Compound & Symmetry & Theory & Result \\
\hline
MnNbGe$_{2}$ & P2$_{1}$, No. 4 & DFT-PBEsol & unit cell volume 120.0 Å³; number of formula units Z 2 \\
InGaTeS2 & Cmc21 & DFT (LDA) & unit cell volume (20 atoms) 487.6 Å³; volume per atom 24.38 Å³ \\